NiCuF2 (R-3m, #166) was studied in r2SCAN+U+rVV10, where its compression modulus equals 33 GPa.